{"compound": "Sr2Si2Se5", "space_group": "P21/c, #14", "system": "As substitutional on Se (AsSe), crystallographic site 4e, x/a = 0.09, y/b = 0.08, z/c = 0.94", "method": "r²SCAN+rVV10 with HSE06 band edges", "full width at half maximum of the emission band at room temperature for electron capture at charge 0 [eV]": 0.37}
{"compound": "Ag2HfF6", "space_group": "P-62m", "system": "interstitial H", "method": "r²SCAN with HSE06 band edges", "300 K emission peak width (FWHM) for capture of a VBM hole by the -1 charge state [eV]": 0.60}
{"compound": "RbPaS3", "space_group": "Pm-3m, #221", "system": "H interstitial defect (H_i)", "method": "r²SCAN+rVV10 with HSE06 band edges", "300 K emission peak width (FWHM) for capture of a VBM hole by the 0 charge state [eV]": 0.35}
{"compound": "ordered BaSe0.25S0.75", "space_group": "Cmmm, #65", "system": "K substitutional on Ba (KBa), Wyckoff site 4g, x = 0.24, y = 0, z = 0", "method": "r²SCAN+rVV10 with HSE06 band edges", "remark": "further charges may be stable", "full width at half maximum of the emission band at room temperature for electron capture at charge 0 [eV]": 0.38}
{"compound": "B-type Sc2O3", "space_group": "C2/m, #12", "system": "missing O atom (VO), site multiplicity 4, Wyckoff letter i, coordinates 0.03, 0, 0.66", "method": "r²SCAN with HSE06 band edges", "remark": "further charges may be stable", "300 K emission peak width (FWHM) for capture of a VBM hole by the +1 charge state [eV]": 0.70}
{"compound": "GaTeCl", "space_group": "Pnnm", "system": "Ga on Te's site", "method": "r²SCAN+rVV10 with HSE06 band edges", "remark": "further charges may be stable; From another starting structure this defect rearranged the whole cell, so a lower form exists, its energies are upper limits, and its levels may be wrong", "300 K emission peak width (FWHM) for capture of a VBM hole by the 0 charge state [eV]": 0.52}
{"compound": "Mg4TiN4", "space_group": "P-1, #2", "system": "missing N atom (VN), site multiplicity 2, Wyckoff letter i, coordinates 0.34, 0.32, 0.53", "method": "r²SCAN with HSE06 band edges", "full width at half maximum of the emission band at room temperature for electron capture at charge +2 [eV]": 0.43}
{"compound": "wadsleyite (Mg2SiO4)", "space_group": "Imma", "system": "Mg on Si's site", "method": "r²SCAN with HSE06 band edges", "remark": "further charges may be stable", "full width at half maximum of the emission band at room temperature for electron capture at charge -1 [eV]": 0.78}
{"compound": "calcium ferrite-type MgAl2O4", "space_group": "Pnma", "system": "Al vacancy, site 4c at 0.06 0.25 0.38", "method": "r²SCAN with HSE06 band edges", "remark": "further charges may be stable", "full width at half maximum of the emission band at room temperature for electron capture at charge -2 [eV]": 0.84}
{"compound": "YAG (Y3Al5O12)", "space_group": "Ia-3d", "system": "Cr on Y's site", "method": "r²SCAN with HSE06 band edges", "remark": "further charges may be stable", "300 K emission peak width (FWHM) for capture of a VBM hole by the -1 charge state [eV]": 0.73}
{"compound": "RhSbSe", "space_group": "P213, #198", "system": "missing Se atom (VSe)", "method": "r²SCAN with HSE06 band edges", "full width at half maximum of the emission band at room temperature for electron capture at charge +1 [eV]": 0.25}
{"compound": "Ga4AsP3", "space_group": "P-43m", "system": "As on Ga's site", "method": "r²SCAN with HSE06 band edges", "300 K emission peak width (FWHM) for capture of a VBM hole by the 0 charge state [eV]": 0.22}
{"compound": "Lu2Si2O7", "space_group": "C2/m, #12", "system": "Cl substitutional on O (ClO), 8j site at (0.24, 0.15, 0.22)", "method": "r²SCAN with HSE06 band edges", "300 K emission peak width (FWHM) for capture of a VBM hole by the -1 charge state [eV]": 0.78}
{"compound": "InS", "space_group": "R3m", "system": "S vacancy, site 3a at 0 0 0.5", "method": "r²SCAN+rVV10 with HSE06 band edges", "300 K emission peak width (FWHM) for capture of a VBM hole by the -1 charge state [eV]": 0.30}
{"compound": "Lu2WO6", "space_group": "P212121, #19", "system": "Mn substitutional on W (MnW)", "method": "r²SCAN with HSE06 band edges", "full width at half maximum of the emission band at room temperature for electron capture at charge -1 [eV]": 0.63}
{"compound": "InSbS3", "space_group": "Pnma, #62", "system": "S antisite on the Sb site (SSb)", "method": "r²SCAN+rVV10 with HSE06 band edges", "full width at half maximum of the emission band at room temperature for electron capture at charge 0 [eV]": 0.36}